Calculated properties

- Li1 O2 Pr1 (P2$_{1}$/c), O$_{i}$, in the growth that favours it most: r2SCAN with HSE06 band edges (remark: further charges may be stable) formation energy with Fermi level in mid gap 1.46 eV
- orthorhombic antimony selenide (Pnma), Sn$_{Sb}$, site 4c at 0.03 0.25 0.24, in the growth that favours it most: r2SCAN+rVV10 with HSE06 band edges (remark: further charges may be stable; The perfect crystal gains by a distortion that a defect or a carrier set off in another calculation, so it is probably unstable at 0 K, and these numbers are for the undistorted form) formation energy with Fermi level in mid gap 0.89 eV
- ZrSi2O6 (C2/c), Co on Zr's site, in the growth that favours it most: r2SCAN with HSE06 band edges (remark: further charges may be stable) formation energy with Fermi level in mid gap 1.00 eV
- SrCaF4 (R-3m), Sr vacancy, in the growth that favours it most: r2SCAN with HSE06 band edges (remark: further charges may be stable) formation energy with Fermi level in mid gap -1.42 eV
- Ag2 Hg1 S1 Sn1 Te3 (Cm), Te$_{S}$, in the growth that favours it most: r2SCAN+rVV10 with HSE06 band edges (remark: Its formation energy is below zero at every Fermi level, so either the crystal takes up this defect in bulk, or a competing phase that would limit it isn't listed) formation energy with Fermi level in mid gap -0.11 eV
- beta-MoSi2 (P6222), Mo vacancy, in the growth that favours it most: r2SCAN with HSE06 band edges formation energy with Fermi level in mid gap 1.63 eV
- hafnium disulfide (R$\bar{3}$m), F$_{S}$, in the growth that favours it most: r2SCAN+rVV10 with HSE06 band edges formation energy with Fermi level in mid gap 0.10 eV
- As3 Br1 Hg2 (C2/c), S$_{Br}$, in the growth that favours it most: r2SCAN+rVV10 with HSE06 band edges formation energy with Fermi level in mid gap 0.88 eV
- Al2 Se2 Te1 (I4$_{1}$md), F$_{Se}$, in the growth that favours it most: r2SCAN+rVV10 with HSE06 band edges formation energy with Fermi level in mid gap 1.58 eV
- orthorhombic lanthanum scandate (Pnma), N$_{O}$, site 8d at 0.2 0.55 0.7, in the growth that favours it most: r2SCAN with HSE06 band edges formation energy with Fermi level in mid gap 1.24 eV
- Pb4Zr3TiO12 (P1), Pb vacancy, site 1a at 0.24 0.5 0.74, in the growth that favours it most: r2SCAN with HSE06 band edges (remark: further charges may be stable) formation energy with Fermi level in mid gap 0.03 eV
- perovskite KMgF3 (Pm-3m), Mg on K's site, in the growth that favours it most: r2SCAN with HSE06 band edges formation energy with Fermi level in mid gap -0.05 eV
- Bi4 O11 V2 (P$\bar{1}$), Vac$_{Bi}$, site 2i at 0.25 0.47 0.66, in the growth that favours it most: r2SCAN with HSE06 band edges formation energy with Fermi level in mid gap 2.45 eV
- 4H-zinc sulfide (P6$_{3}$mc), Li$_{Zn}$, site 2b at 1/3 2/3 0.25, in the growth that favours it most: r2SCAN with HSE06 band edges (remark: further charges may be stable) formation energy with Fermi level in mid gap -0.17 eV
- As4 Fe1 Si4 (P1), H$_{i}$, in the growth that favours it most: r2SCAN with HSE06 band edges formation energy with Fermi level in mid gap 0.95 eV
- Al7 N8 Sc1 (Cm), N$_{Al}$, site 2a at 0.51 0 0.01, in the growth that favours it most: r2SCAN with HSE06 band edges formation energy with Fermi level in mid gap 7.46 eV
- N2 Si1 Sr1 (P2$_{1}$/c), Fe$_{Sr}$, in the growth that favours it most: r2SCAN with HSE06 band edges formation energy with Fermi level in mid gap 2.77 eV
- Ag1 Cd2 Ga1 S4 (Pmn2$_{1}$), F$_{S}$, site 4b at 0.23 0.67 0.61, in the growth that favours it most: r2SCAN with HSE06 band edges formation energy with Fermi level in mid gap 0.95 eV
- zirconium trisulfide (P2$_{1}$/m), Br$_{S}$, site 2e at 0.74 0.25 0.45, in the growth that favours it most: r2SCAN+rVV10 with HSE06 band edges (remark: further charges may be stable) formation energy with Fermi level in mid gap 0.93 eV
- N2 O3 Zr3 (Cm), N$_{i}$, in the growth that favours it most: r2SCAN with HSE06 band edges (remark: further charges may be stable) formation energy with Fermi level in mid gap 3.02 eV
- Ag1 Cu2 P1 S4 (I$\bar{4}$2m), Ag$_{i}$, in the growth that favours it most: r2SCAN with HSE06 band edges (remark: further charges may be stable) formation energy with Fermi level in mid gap 1.97 eV
- In1 Sb1 Se1 (Cm), V$_{Se}$, site 2a at 0.89 0 0.22, in the growth that favours it most: r2SCAN+rVV10 with HSE06 band edges (remark: further charges may be stable) formation energy with Fermi level in mid gap 1.36 eV
- As1 O1 Y1 Zn1 (P4/nmm), Cr$_{Zn}$, in the growth that favours it most: r2SCAN with HSE06 band edges (remark: further charges may be stable) formation energy with Fermi level in mid gap 0.32 eV
- Y2MgSe4 (Fd-3m), interstitial H, in the growth that favours it most: r2SCAN+rVV10 with HSE06 band edges formation energy with Fermi level in mid gap 1.47 eV
- chalcopyrite copper indium telluride, Mg$_{In}$, in the growth that favours it most: r2SCAN+rVV10 with HSE06 band edges formation energy with Fermi level in mid gap 0.04 eV
- antiperovskite Sr$_{3}$SnO (Pm$\bar{3}$m), V$_{Sn}$, in the growth that favours it most: r2SCAN+rVV10 with HSE06 band edges (remark: further charges may be stable) formation energy with Fermi level in mid gap 1.37 eV
- Ag1 Ge1 O5 Sb1 (C2/c), Sb$_{Ag}$, in the growth that favours it most: r2SCAN with HSE06 band edges (remark: further charges may be stable) formation energy with Fermi level in mid gap 0.72 eV
- Mo1 S4 W1 (P$\bar{3}$m1), Re$_{Mo}$, in the growth that favours it most: r2SCAN+rVV10 with HSE06 band edges formation energy with Fermi level in mid gap 0.79 eV